With SOGGA11, we obtain for substitutional Ag (Ag$_{Ru}$) in hcp ruthenium in P6$_{3}$/mmc (2.78% Ag) a density of states within about 0.4 eV of the Fermi energy of 0.802 states/eV per atom.
Calculations on MgZr$_{6}$O$_{12}$ in R$\bar{3}$ with r2SCAN meta-GGA yield a fractional change in magnetic moment per fractional change in volume of 0.76 and a bulk modulus (K) of 199 GPa.